DFT results

formula  space group  case  functional  remark  result
cubic WMnFeAl  F-43m  (110) surface plane, slab thickness = 4.1 Å  GGA-PBEsol  -  density of electronic states g(E) within roughly 0.2 eV on either side of the Fermi level 1.141 states/eV per atom; spin polarisation near the Fermi level -18.56 %; highest spin magnetic moment among all atomic sites 1.688 μ_B
monoclinic Na3Zn2RhO6  C2/m  -  HSE06  -  computed bandgap 0.94 eV
rhombohedral AuTaH6  R-3m  -  SevenNet-0 (machine-learned potential)  doubtful: it relaxed to a cell whose proportions differ from the given one's by over 8%; without LO-TO splitting  ω_max(Γ) 1804 1/cm
tetragonal Sr2Au4Al3Ge  P-4m2  -  r²SCAN  -  ε1 at 633 nm -16; Im(ε) at 633 nm 15
C14H18ClN3O4  P-1  -  r²SCAN+rVV10  -  Bader volume averaged over C sites 9.6 Å^3; Bader volume averaged over H sites 4.4 Å^3; Bader volume averaged over O sites 18.3 Å^3; Bader volume averaged over N sites 12.2 Å^3; Bader volume averaged over Cl sites 34.9 Å^3
tetragonal YMnCuP2  I-4m2  -  r²SCAN  not the ground state; doubtful: it relaxed to a cell whose proportions differ from the given one's by over 8%  net spin moment 0.75 Bohr magnetons per atom
hexagonal W5ReC6  P-62m  (11-20) surface plane  r²SCAN  -  specific surface energy 3.86 J m-2
tetragonal Sr2Pt3InGe4  P-4m2  neutral point defect V_Sr, 30-atom cell, chemical potentials of the pure elements  GGA-PBEsol  -  ΔEf 3.75 eV
hexagonal Nb3AlB8  P6/mmm  -  r²SCAN  -  absorption cross section per unit volume of a small sphere in water from 400 to 700 nm 15 μm²/μm³; absorption cross section per unit volume of a small sphere in water from 700 to 1350 nm 4.5 μm²/μm³
amorphous B63H30N7 at 1.746 g/cm³  -  -  r²SCAN+rVV10  a learned potential made the glass  scalar pressure P 2.2 GPa
orthorhombic BaAl4S7  Pmn21  -  r²SCAN  -  elastic stiffness constant C11 58.9 GPa; elastic stiffness constant C12 22.0 GPa; elastic stiffness constant C13 17.3 GPa; elastic stiffness constant C22 72.8 GPa; elastic stiffness constant C23 15.1 GPa; elastic stiffness constant C33 77.7 GPa
HfZrSbN  P-6m2  -  MACE-MPA-0 (machine-learned potential)  -  average volume per atom 17.1 Å³/atom
monoclinic RbAuBr2Cl2  C2/c  evaluated at temperature T = 300 K  r²SCAN+rVV10  -  cutoff frequency for 50% of the phonon heat transport in 100 nm grains 23 1/cm; cutoff frequency for 90% of the phonon heat transport in 100 nm grains 57 1/cm
monoclinic MgPTe3  C2/m  -  r²SCAN+rVV10  -  computed monolayer band gap 1.26 eV; computed Eg (monolayer, with SOC) 1.26 eV
CeCoSi  P4/nmm  -  r²SCAN  -  G 40.8 GPa; Young's modulus of elasticity 103 GPa; Poisson's ratio ν 0.26; density 6.77 g/cm^3; K 71.8 GPa; universal elastic anisotropy (AU) 0.87
tetragonal Sc2FeIr5B2  P4/mbm  -  r²SCAN  -  magnitude of the B quadrupole coupling constant 0.290 MHz; max. NQR freq. (B) 0.148 MHz
hexagonal MoS2 (0001) on AgInO2 (11-20)  -  -  r²SCAN+rVV10  -  work per unit area to separate the interface into two free surfaces 0.49 J m-2; shortest distance across the interface 2.80 Å; interfacial dipole shift -0.12 eV
trigonal Ru2OF5  P3121  -  r²SCAN shifted to the HSE06 gap  -  n⊥c (λ = 589 nm) 4.07; refractive index at 589 nm for light polarized along c 4.34
cubic Sc4Ni3Ga  Im-3m  -  r²SCAN  -  square root of the Fermi-surface average of v_F² 4.83 10⁵ m/s; intraband plasma frequency for a-axis polarisation 4.80 eV; plasma frequency along the b axis 4.80 eV; plasma frequency along the c axis 4.80 eV
triclinic C12H12CdN4O5S  P-1  -  r²SCAN+rVV10 shifted to the HSE06 gap  -  n (λ = 589 nm, E at 43° to a) 1.63; 589 nm refractive index for polarization 35° off the c-axis 1.83; n(589 nm) at 34° from the b axis 1.87
cubic Pd3CuIn4  Im-3m  -  r²SCAN  -  net spin moment 0.00 Bohr magnetons per atom
calcium ferrite-type strontium indate  -  -  r²SCAN  -  energy of cohesion 4.81 eV per atom
monoclinic Nb2FeRuAs2  Pm  -  r²SCAN shifted to the HSE06 gap  -  RI (long-wavelength limit) 4.32; high-frequency dielectric constant 18.7; index of refraction at 589 nm 5.60; long-wavelength refractive-index anisotropy 0.027; double refraction for 589 nm light 0.045; threshold energy for direct absorption of 1 per micrometer 2.04 eV
ScPd5Ag2  I4/mmm  -  r²SCAN  -  mean Bader effective charge QB of Sc 1.67 e; mean Bader effective charge QB of Pd -0.38 e; mean Bader effective charge QB of Ag 0.11 e